compound & space group & case & theory & result \\
\hline
KNa3H4 & Pm-3m & - & HSE06@PBE & calculated E$_{gap}$ 3.98 eV \\
tetragonal LiMgCd$_{2}$ & I4/mmm & wavelength: 220, thickness: 10 & r²SCAN, from the optical spectrum & conduction-electron plasma energy 7.63 eV \\
TlTbF6 & Amm2 & - & optB86b-vdW & mass density 8.15 g/cm^3; formation energy ΔE$_{cp}$ relative to the most competing phases 29 meV atom⁻¹ \\
tetragonal TiSiC$_{2}$ & P$\bar{4}$m2 & -0.8% (110) biaxial strain & PBEsol & Hill-averaged shear modulus G$_{H}$ 57.72 GPa; E$_{VRH}$ 157.5 GPa; ΔE vs. the undeformed cell 0.874 meV atom⁻¹; mean biaxial stress (tension positive) -1.459 GPa; Poisson's ratio (Voigt–Reuss–Hill average) 0.364 \\